## Sc<sub>2</sub>Hf<sub>5</sub>O<sub>13</sub> (#146)
MPB, on r2SCAN with the gap of HSE06 results
short-wavelength limit of anomalous group-velocity dispersion in a waveguide: 514 nm